B2 KF by r²SCAN -> average Bader volume per K atom 16.8 Å3, average Bader volume per F atom 15.4 Å3
CsK₂TlBr₆ in No. 146 by r2SCAN+rVV10 -> average Bader volume per Cs atom 39.9 Å3, average Bader volume per K atom 22.4 Å3, average Bader volume per Tl atom 19.8 Å3, average Bader volume per Br atom 43.9 Å3